Computed values

- Si: the Si(001) surface with 2 B, 1 Si and 3 H added, structure 41ec40: PBEsol E − E_initial 0.73 eV